Computed values

formula, symmetry, system, method, largest lasting magnetic moment of any d shell in the paramagnetic regime [Bohr magnetons], maximum short-time (τ = 0) d-shell moment [Bohr magnetons], m*/m_band
Ni3Sn, "P63/mmc, hexagonal", -, PBEsol+DMFT, 0.087, 0.985, 1.517
SrRuP, "P4/nmm, tetragonal", "biaxial ε∥ = -2.4%, (001) plane", PBEsol+DMFT, 0.047, 1.420, 1.063